Simulation summary

[DFT-PBEsol] Au4CsI2Rb5 (space group No. 5): polycrystalline transverse sound velocity = 0.979 km s⁻¹, Debye temperature from elastic constants = 92.11 K
[DFT-HSE06] Hf2TaCu (space group P4/mmm): computed energy band gap = 0.0 eV
[r2SCAN + spin-orbit coupling] CoCu3Y4 (space group No. 123): spin contribution to the magnetization = 0.06 T
[r2SCAN+rVV10 shifted to the HSE06 gap] CaCl6PuRb (space group No. 163): real part of the refractive index at 589 nm with the electric field perpendicular to c = 1.61, RI at 589 nm (along c) = 1.59
[PET-MAD-S 1.6 (machine-learned potential)] Au2Br6Ra (space group No. 71), at the lattice parameters of RaAu2Cl6: softest optical mode frequency at q = 0 (negative if unstable) = -29.35 cm-1
[DFT-r2SCAN] YbRhGe (space group Pnma): CIELAB lightness = 73, CIELAB a* = 4, yellowness (b*) = 2, C* = 5
[HSE06 + spin-orbit coupling] AgK2P (space group No. 63), holes: Seebeck coefficient (1e+18 cm⁻³ doping, 600 K) = 760 μV K⁻¹, Seebeck coefficient (1e+19 cm⁻³ doping, 600 K) = 562 μV K⁻¹, Seebeck coefficient (1e+20 cm⁻³ doping, 600 K) = 366 μV K⁻¹, Seebeck coefficient (1e+21 cm⁻³ doping, 600 K) = 181 μV K⁻¹
[r2SCAN+rVV10 with HSE06 band edges] BrClHg2P (space group No. 12), selenium-on-chlorine substitution, Δμ from equilibrium with the host's decomposition products (remark: further charges may be stable): energy of defect formation with the Fermi level at the gap centre = 1.05 eV
[DFT (LDA)] Ga5Hf5In7Sn3 (space group No. 22): bulk elastic modulus = 103 GPa
[LDA+SOC] CNiV (space group No. 189): near-Fermi-level density of states (DOS, window half-width ≈ 0.2 eV) = 0.897 states/eV per atom, maximum local spin moment = 0.001 μB
[DFT-r2SCAN] V0.778Nb0.222Si2 (space group No. 180), chemically disordered alloy: alloy mixing energy E_mix = 21.4 meV atom⁻¹, ΔH_mix/[x(1 − x)] = 0.371 eV per shared site, net spin moment ms = 0.00 μ_B/atom, ρ = 4.96 g/cm3, excess volume relative to Vegard's law = 0.5 %
[DFT-HSE06] KO8P2U (space group No. 148): largest magnitude of the magnetisation integrated over one U-centred atomic sphere = 0.90 μB